CaTiO3 (Cmcm)
functional: r2SCAN
average electronic contribution to the dielectric constant: 5.64
experiment: CaTiO3 (perovskite, Pnma): electronic permittivity = 6.3

AgAlHg₂Se₄ (I4̄2m)
functional: r2SCAN+rVV10 and r2SCAN
average electronic contribution to the dielectric constant: 8.96